Calculated properties

- ZrSiC<sub>2</sub> in R3m, uniaxial ε_[0001] = +2.25%, ε<sub>⊥</sub> = 0: PBEsol+SOC electron effective mass m* 0.49 mₑ
- Mn<sub>2</sub>Zn<sub>4</sub>As<sub>2</sub>Te<sub>3</sub> in I-4m2: r2SCAN+rVV10 largest atom-resolved magnetic moment 4.00 μB, volume magnetization μ<sub>0M</sub> 0.00 T, lowest energy among non-FM spin configurations, referenced to FM -431 meV per magnetic atom
- Sc<sub>3</sub>B<sub>5</sub>C in P-62m: r2SCAN+rVV10 net spin moment 0.00 Bohr magnetons per atom
- WC-type zirconium monosulfide, treated as non-magnetic: r2SCAN volumetric mass density 5.72 g cm⁻³, energy of cohesion 6.18 eV atom⁻¹, Fermi-level density of states 0.07 per eV per atom